Simulation summary

orthorhombic Hg2Cd3Se4Te (Imm2) was studied in HSE06, where its computed minimum direct energy gap equals 0.572 eV. Within HSE06, the (010) surface of KAuSe (Cmcm) (4.1 Å film) is found to have a computed minimum direct energy gap of 2.686 eV. Within HSE06, ZrMo2O8 (P-3m1) is found to have a computed minimum direct energy gap of 4.577 eV. Within HSE06, the (010) surface of In2Ga2N3As (Cm) (3.4 Å film) is found to have a computed minimum direct energy gap of 2.814 eV.